Calculations on Ba2MnPuS5 [Cmc21] with r²SCAN+rVV10 shifted to the HSE06 gap yield a refractive index at 589 nm (along a) of 2.60, a refractive index at 589 nm (along b) of 2.46 and a refractive index at 589 nm (along c) of 2.28.
Calculations on Nb4Ru5Ir [P-1] with DFT (r2SCAN) yield a states at Fermi level with spin-orbit coupling of 0.58 per eV per atom and a cohesive energy with spin-orbit coupling of 6.53 eV/atom.
Calculations on BaS4SnZn [No. 43] with r²SCAN+rVV10 and r²SCAN yield a strongest Raman line of 345 cm-1, a strongest Raman line percent of area of 15, a strongest Raman line efficiency of 520 ×10⁻⁹ per cm per sr, a total Raman efficiency of 3500 ×10⁻⁹ per cm per sr and a mean electronic permittivity of 4.92.
Calculations on Co3Ni [No. 139] (-1% uniaxial strain along [110]) with PBEsol+DMFT yield a largest lasting moment of a d shell in the paramagnet of 0.943 μB, a largest instantaneous moment of a d shell of 1.656 μB and a mass enhancement of the quasiparticles of 2.506.
Calculations on Sc3Cu2Zn [P-3m1] with DFT (r2SCAN) yield a shear modulus of 47.1 GPa, a Young's modulus of 121 GPa, a Poisson ratio of 0.28, a density of 5.19 g/cm³, a hydrostatic bulk modulus of 91.0 GPa and a universal anisotropy index of 0.42.
Calculations on a tetragonal NbP(001)/cubic LaPd3(100) junction with r²SCAN+rVV10 yield a shortest distance across of 2.53 Å.
Calculations on CsHSe [No. 160] with hybrid DFT (HSE06) yield a calculated smallest direct gap of 3.742 eV and a hole mass (harmonic mean over directions) of 0.890 m_e.
With HSE06+BSE, we obtain for FLuO3Se [No. 11] (remark: doubtful) a binding energy of the lowest direct exciton of 1.410 eV, an energy of the lowest bright exciton of 4.249 eV and a refractive index at 589 nm with excitons of 1.822.
With DFT (r2SCAN), we obtain for B3F12Sc [No. 176] a formation energy of -3.31 eV per atom.
Calculations on Ge3S4Sn [No. 6] with r²SCAN and r²SCAN+rVV10 (remark: signs depend on the cell's orientation) yield an ions' part of the Pockels coefficient (r33) of 3.27 pm/V, an ions' part of the Pockels coefficient (r13) of 0.79 pm/V, an ions' part of the Pockels coefficient (r11) of 2.06 pm/V, an ions' part of the Pockels coefficient (r51) of 0.46 pm/V, an ions' part of the Pockels coefficient (r62) of 0.57 pm/V and an ions' part of the Pockels coefficient (r53) of 0.38 pm/V.
With r²SCAN+rVV10, we obtain for C5H8O3S [No. 2] a nearest neighbours (C–H) of 1.09 Å, a nearest neighbours (C–O) of 1.21 Å and a nearest neighbours (O–S) of 1.45 Å.
Calculations on F on O's site in C17H15N3O4S [P-1] (site 2i at 0.48 0.56 0.74, in equilibrium with the phases into which the crystal would decompose) with r²SCAN+rVV10 with HSE06 band edges yield a formation energy with Fermi level in mid gap of 1.50 eV.
Calculations on CoMo2 [No. 140] with DFT (r2SCAN) yield an absorption of a small sphere in water (400 to 700 nm) of 7.9 μm²/μm³ and an absorption of a small sphere in water (700 to 1350 nm) of 2.9 μm²/μm³.
With DFT (r2SCAN), we obtain for Pd2Sr5 [No. 15] a resistivity times mean free path along worst axis of 55.7 ×10⁻¹⁶ Ω m².
With r²SCAN+rVV10, we obtain for melt-quenched amorphous In0.74Al0.13Hf0.13O1.57 (remark: a learned potential made the glass) a density of 6.83 g/cm³.
Calculations on n-type carriers in tetragonal stannous fluoride with r²SCAN with spin–orbit coupling yield a Seebeck coefficient at 900 K (doping 1e+18 per cm³) of -728 μV/K, a Seebeck coefficient at 900 K (doping 1e+19 per cm³) of -530 μV/K, a Seebeck coefficient at 900 K (doping 1e+20 per cm³) of -335 μV/K and a Seebeck coefficient at 900 K (doping 1e+21 per cm³) of -160 μV/K.
With hybrid DFT (HSE06), we obtain for silver thiophosphate [No. 31] a formation energy of -0.28 eV per atom.
Calculations on LiBa4Y2Cu5O14 [Fmm2] with DFT (r2SCAN) yield an electrons per atom (filled shells, Ba 5p) of 5.9, a band centre from the Fermi level (filled shells, Ba 5p) of -10.75 eV, an electrons per atom (filled shells, Y 4d) of 1.2, a band centre from the Fermi level (filled shells, Y 4d) of -3.36 eV, an electrons per atom (filled shells, Cu 3d) of 9.1 and a band centre from the Fermi level (filled shells, Cu 3d) of -3.00 eV.
With hybrid DFT (HSE06), we obtain for V(N) in MoN3Sr [No. 1] (site 1a at 0.65 0.38 0.68) a transition level above valence band (+2/+1) of 0.66 eV, a transition level below conduction band (+2/+1) of 0.77 eV, a transition level above valence band (+1/0) of 1.00 eV and a transition level below conduction band (+1/0) of 0.42 eV.
With r²SCAN with spin–orbit coupling, we obtain for LiDyGe [P-62m] (remark: The undoped crystal's own electrons and holes change the coefficient by 10 μV/K or more up to 10²⁰ per cm³ at 300 K, up to 10²⁰ at 600 K and up to 10²¹ at 900 K, and the second set's often at heavier doping and lower temperature too. Those values, of which some even have their sign reversed, hang on the overlap, and on giving electrons and holes the same relaxation time. r2SCAN can close a real gap. In the DFT code and without spin-orbit coupling, HSE06 gives these bands no gap) a undoped Seebeck coefficient with scattering by density of states (300 K) of -69 μV/K, a undoped Seebeck coefficient with scattering by density of states (600 K) of -62 μV/K and a undoped Seebeck coefficient with scattering by density of states (900 K) of -54 μV/K.
Calculations on Li2Sn(OH)6·2H2O [P21/c] with r²SCAN+rVV10 yield a mean on site force constant (Li) of 84 N/m, a mean on site force constant (Sn) of 457 N/m, a mean on site force constant (O) of 406 N/m and a mean on site force constant (H) of 242 N/m.
Calculations on Au4Ti [No. 87] (-2% biaxial strain in the (001) plane) with HSEsol yield a volume of 16.2 Å³ per atom.
With r²SCAN with HSE06 band edges, we obtain for H(i) in LiZn(CO3)(OH) [No. 31] a transition level above valence band (+1/-1) of 3.71 eV and a transition level below conduction band (+1/-1) of 2.22 eV.
Calculations on melt-quenched amorphous S0.68Sb0.32 with r²SCAN+rVV10 (remark: a learned potential made the glass; this method failed its lab check; its conductivities tend to be low) yield a Allen-Feldman thermal conductivity (600 K) of 0.204 W/(m K).
Calculations on AlHf3N2 [No. 194] with DFT (r2SCAN) yield a nearest neighbours (Hf–N) of 2.24 Å and a nearest neighbours (Al–Hf) of 2.92 Å.
Calculations on Pd2Sn [No. 62] with PBEsol with spin–orbit coupling yield an electron phonon coupling lambda of 0.35, a three lowest branches share of lambda of 29 %, a superconducting temperature of 0.00 K, a superconducting temperature anisotropic of 0.00 K, a Sommerfeld coefficient with phonon enhancement of 3.7 mJ/(K² mol of formula units) and a states of both spins at Fermi level of 0.39 per eV per atom. When it is measured, the superconducting temperature is 0.41 K (C37).
With r²SCAN+rVV10, we obtain for Ag2GeSiTe4 [No. 42] a distance to the next valence band of 0.63 eV.
Calculations on GeO4Si [No. 82] with DFT (r2SCAN) yield a Frohlich mass (hole) of 9.2 m_e and a Frohlich mass (electron) of 0.54 m_e.
With DFT (r2SCAN), we obtain for AlC2STa4 [No. 187] an interband ε2 (0.5 eV) of 77, an interband ε2 (0.75 eV) of 53, an interband ε2 (1 eV) of 47, an interband ε2 (1.25 eV) of 34, an interband ε2 (1.5 eV) of 26 and an interband ε2 (2 eV) of 19.
With DFT (r2SCAN), we obtain for Ti3CrNi12 [P4/mmm] a log moment slope with log volume of 1.62 and a hydrostatic bulk modulus of 207 GPa.
With DFT (r2SCAN), we obtain for LaAuGa2 [Cmcm] an electrons per atom (filled shells, La 5d) of 2.0, a band centre from the Fermi level (filled shells, La 5d) of -2.22 eV, an electrons per atom (filled shells, La 4f) of 0.1, a band centre from the Fermi level (filled shells, La 4f) of -1.71 eV, an electrons per atom (filled shells, Au 5d) of 9.4 and a band centre from the Fermi level (filled shells, Au 5d) of -5.31 eV.
Calculations on As4Cs4SiTi [No. 23] (temperature: 300) with Boltzmann equation in PET-OMat, on a structure that the potential relaxed and DFT didn't yield a mean lattice thermal conductivity at 300 K by the Boltzmann equation in a learned potential of 0.64 W/(m K), a lattice thermal conductivity in its best direction at 300 K by the Boltzmann equation in a learned potential of 1.33 W/(m K), a lattice thermal conductivity in its worst direction at 300 K by the Boltzmann equation in a learned potential of 0.25 W/(m K), a ratio of the best direction's lattice thermal conductivity to the worst's at 300 K by the Boltzmann equation in a learned potential of 5.28, a mean lattice thermal conductivity with one isotope of each element at 300 K by the Boltzmann equation in a learned potential of 0.64 W/(m K) and a mean width of the phonons, as a share of their frequency, at 300 K by the Boltzmann equation in a learned potential of 3.87 %.